First-principles data

| Formula | Space group | Method | Remark | Energy relative to the I-42m order [meV/atom] |
|---|---|---|---|---|
| triclinic copper cadmium hafnium selenide (Cu2CdHfSe4) | #1 | revM06 | doubtful: it includes the strain energy of another functional's geometry | 85.30 |
| Rb2CdPbTe4 | P4/nbm | PBEsol+D3(BJ) | doubtful: it includes the strain energy of another functional's geometry | 2.053 |
| Cu2HgSnTe4 | Aem2 | DFT (PBEsol) | - | 8.729 |